Calculated properties

crystal  space group  case  method  remark  result  observed
CaInSeS  #160  -  HSE06 hybrid DFT  -  lowest zone-center optical phonon frequency (negative if imaginary) 70.89 cm-1  -
Sr6YRh(BO3)6  #148  Li incorporated on the Sr sublattice (Li_Sr), in the growth environment that most promotes this defect  r2SCAN with HSE06 band edges  further charges may be stable  defect formation energy of the 0 charge state for EF at the valence band edge 1.52 eV; defect formation energy of the -1 charge state for EF at the valence band edge 2.94 eV  -
1T-palladium ditelluride  -  -  r2SCAN+D4  -  energy per unit area required to peel a layer from the bulk 35.0 meV Å⁻²; exfoliation energy excluding the vdW contribution 18.6 meV Å⁻²  -
orthorhombic copper cadmium germanium selenide  -  T/K = 300  r2SCAN meta-GGA  -  frequency at 50% cumulative lattice thermal conductivity for 100 nm grains 35 cm-1; frequency at 90% cumulative lattice thermal conductivity for 100 nm grains 94 cm-1  -
Mg2Pd4AuSb  R-3m  -  r2SCAN meta-GGA  -  CIE 1976 lightness 73; color coordinate a* 5; b* coordinate in CIELAB colour space 1; C*ab 5  -
HfTaSe3Te  #156  As incorporated on the Te sublattice (As_Te), 1 out of 4  r2SCAN+D3(BJ)  doubtful  substitution energy 0.32 eV  -
La2YO3  #164  (0001) in-plane biaxial strain of +2.4%  r2SCAN meta-GGA  -  lowest zone-center optical phonon frequency (negative if imaginary) 105.1 cm-1  -
CdBeS2  Pna21  interstitial Cd  r2SCAN with HSE06 band edges  -  trap level Et − Ev (-1/-2) 3.36 eV; trap depth Ec − Et (-1/-2) 0.24 eV  -
Ni2Pt  P4/mmm  -  r2SCAN meta-GGA  the magnetic order is undecided  maximum on-site magnetic moment 0.90 Bohr magnetons; saturation magnetisation μ_0M_s 0.58 T; Fermi-level spin polarization magnitude 65 %; energy change from FM to the most stable non-FM ordering 2 meV per magnetic atom  -
ZrVZn4  #216  -  r2SCAN + SOC  -  orbital contribution to the V magnetic moment with spins oriented along the a axis -0.036 Bohr magnetons  -
La2Pt2Ag  P4/mbm  -  r2SCAN meta-GGA  -  wavelength of the dip in R(λ) 530 nm; minimum reflectance of the dip 39 %  -
FeTe  Cmme  -  r2SCAN meta-GGA  -  calculated density 5.70 g/cc; decomposition energy (negative if stable) -86 meV/atom; cohesion energy 3.60 eV atom⁻¹  FeTe (P4/nmm): density 6.8 g/cm³, cohesive energy 650 kJ/mol (heats of formation)
MgCu4In  #216  -  r2SCAN meta-GGA  -  superconducting transition temperature for μ* = 0.10 0.37 K; superconducting transition temperature for μ* = 0.16 0.00 K  -
Y6MoSb2  #189  -  r2SCAN+rVV10  -  modulus of the Mo atomic spin moment with SO coupling 0.60 Bohr magnetons; net spin moment with SOC 0.71 μB per formula unit  -
VWCo6  #187  -  r2SCAN meta-GGA  -  MFA critical temperature Tc 507 K; paramagnetic Curie–Weiss temperature -615 K  -
C10H20O2Si  #2  -  r2SCAN+rVV10  -  energy above the hull (EAH) 123 meV/atom; cohesion energy 4.42 eV atom⁻¹; calculated density 1.30 g/cc  -
Ti6RuAl  C2/m  -  r2SCAN meta-GGA  -  stiffness matrix element C44 68.1 GPa; stiffness matrix element C55 68.2 GPa; stiffness matrix element C66 55.9 GPa; stiffness matrix element C15 2.0 GPa; stiffness matrix element C25 -12.3 GPa; stiffness matrix element C35 8.3 GPa  -
K2PdAt4  P4/mmm  -  r2SCAN+rVV10  -  calculated smallest valence-to-conduction band separation at the same k-point 0.70 eV; bandgap calculated with spin–orbit coupling (SOC) 0.16 eV; calculated Eg^dir (with SOC) 0.58 eV  -
Pd7Cu2  P-31m  neutral Cu vacancy, 27-atom cell, Pd-rich  DFT (PBEsol)  -  formation energy 1.43 eV  -
Cd2Cu  P4/mmm  -  DFT (PBEsol)  -  lowest zone-center optical phonon frequency (negative if imaginary) 56.79 cm-1  -
Ba2LaPt4Sn3  P-4m2  -  r2SCAN meta-GGA  -  calculated density 10 g/cc  -
WOCl4  I4  -1% biaxial strain in the (001) plane  r2SCAN+rVV10  -  calculated minimum direct band gap 2.233 eV  -
Co5Sn11Ru3Te13  #2  -  r2SCAN meta-GGA  -  magnetic moment per atom 0.00 μB/atom  -
TiZn7  #225  -  r2SCAN meta-GGA  -  volume 14.7 Å³/atom  -